Computed values

r2SCAN+rVV10 gives antifluorite K2ReBr6 (Fm-3m) an electron effective mass of 1.40 electron masses.
r2SCAN+rVV10 gives rhombohedral Al2GaRbBr8 (R-3) an electron effective mass of 0.54 electron masses.
DFT (r2SCAN) predicts that monoclinic Au2AgK2FrAs2 (C2/m) has an electron effective mass of 0.24 electron masses.
HSE06 with spin-orbit coupling where it matters, over all directions predicts that cubic GeTe has an electron effective mass of 0.09 electron masses.
hybrid DFT (HSE06) gives Hg2Cd4TeSSe4 (Cm) an electron effective mass of 0.07 electron masses.
r2SCAN+rVV10 predicts that monoclinic Bi2AcNa3Se6 (C2/m) has an electron effective mass of 0.68 electron masses.
DFT (r2SCAN) gives hexagonal Pt2NaSe3 (P63mc) an electron effective mass of 0.49 electron masses.
r2SCAN+rVV10 predicts that orthorhombic Rb2Te2 (Pbam) has an electron effective mass of 1.20 electron masses.